DFT results

crystal, symmetry, theory, result
cubic BaAu3Si, Pm-3m, PET-MAD-S 1.6 (machine-learned potential), wavenumber of the lowest-lying optical phonon at the Brillouin zone centre (negative if imaginary) -65.02 1/cm
monoclinic MnAsS, P21/c, DFT (r2SCAN), Mn-site Vzz 1.02 ×10²¹ V/m²; EFG asymmetry parameter η at the Mn site 0.54; Mn quadrupolar coupling constant CQ (absolute value) 8.14 MHz; highest-frequency Mn NQR line 2.32 MHz; As-site Vzz 31.3 ×10²¹ V/m²; EFG asymmetry parameter η at the As site 0.19